1. Mg2Cu3As (R-3m): rev-vdW-DF2 cell volume (hexagonal axes) 271.8 Å³, number of formula units Z 3
2. FeScHf₅Sb₂ (Amm2): MACE-MPA-0 (machine-learned potential) volume of the conventional unit cell 372.9 Å³, number of formula units Z 2, volume per atom 20.72 Å³
3. AgPdRhTi (Pmmm): DFT (PBEsol) volume of the conventional unit cell 58.78 Å³, number of atoms in the cell 4
4. BiSbV₂O₈ (I4̄): DFT-LDA volume of the unit cell (Z = 2) 285.9 Å³, volume per atom 11.91 Å³
5. Cu₄NiY (P6̄m2): r²SCAN+rVV10 volume of the conventional unit cell 84.12 Å³, number of formula units Z 1
6. UNiS₃ (Pnma): r2SCAN meta-GGA cell volume (20 atoms) 372.8 Å³
7. MgCa₂Te₃ (P3̄m1): PET-MAD-S 1.6 (machine-learned potential) cell volume V (6 atoms) 182.1 Å³
8. CuAgPt (I4mm): EAM (force field) (remark: doubtful: it relaxed to a cell whose proportions differ from the given one's by over 8%) cell volume V 85.68 Å³, number of atoms in the cell 6, volume per atom 14.28 Å³
9. SnW₄V (Amm2): r2SCAN meta-GGA volume of the conventional unit cell (12 atoms) 193.5 Å³
10. BiS2 (C2/m): HSE06+D3 unit-cell volume 578.7 Å³, number of formula units Z 8
11. TcSi (P213): DFT-LDA unit-cell volume 104.1 Å³, number of formula units Z 4
12. MgSrO₄ (C2): MACE-MPA-0 (machine-learned potential) unit cell volume 152.3 Å³, number of formula units Z 2, volume per atom 12.69 Å³
13. Pb₂NaCsCl₆ (R3): r²SCAN+rVV10 cell volume (hexagonal axes) 960.9 Å³, number of atoms in the cell 30, volume per atom 32.03 Å³
14. WTi₃Si₄ (Pmmm): DFT (PBE) volume of the unit cell 117.5 Å³, number of atoms in the cell 8
15. GePbC (I4₁md): r2SCAN meta-GGA cell volume V (Z = 4) 246.0 Å³, volume per atom 20.50 Å³
16. Cd4AtCl7 (P1): DFT (PBEsol) unit-cell volume 403.7 Å³, number of atoms in the cell 12